Computed values

## Ge2H6O2S (No. 63), -2.25% [010] uniaxial strain
HSE06+D3 results
longest distance from Ge to its first shell of neighbours: 1.517 Å